- orthorhombic K8P2Po (Immm, orthorhombic): HSE06 calculated band gap 1.04 eV
- triclinic C22H32Na2O16 (P-1, triclinic): r2SCAN with spin–orbit coupling valence spin splitting 0.00 meV, valence spin splitting coefficient α 0.00 eV Å, conduction spin splitting 0.00 meV, conduction spin splitting coefficient α 0.00 eV Å
- monoclinic Cs2H2F (C2/m, monoclinic): r2SCAN+rVV10 energy above hull 64 meV/atom, cohesive energy 2.65 eV/atom, density 3.71 g/cm³
- orthorhombic Y4IrTe3 (Cmmm, orthorhombic): r2SCAN+rVV10 nearest neighbours (Y–Ir) 2.79 Å, nearest neighbours (Y–Te) 3.05 Å
- tetragonal LaTaO4 (I41/amd, tetragonal): vdW-DF-cx lowest optical phonon at the zone centre (negative if imaginary) 56.68 cm⁻¹
- monoclinic ZrO2, H_i-Mg_Zr complex: HSE06 metastable transition level above valence band (0/-1) 0.71 eV, metastable transition level below conduction band (0/-1) 4.49 eV, metastable transition level above valence band (-2/-3) 3.48 eV, metastable transition level below conduction band (-2/-3) 1.73 eV
- β-RuP4 (P-1): r2SCAN highest mode slope 4.0 cm-1/GPa, highest mode Gruneisen parameter 1.19, least Gruneisen parameter of modes from 50 cm-1 0.4, bulk modulus 157 GPa
- cubic Ca3AuN (Pm-3m, cubic), -1.2% uniaxial strain along [001]: HSE06 lowest optical phonon at the zone centre (negative if imaginary) 71.99 cm⁻¹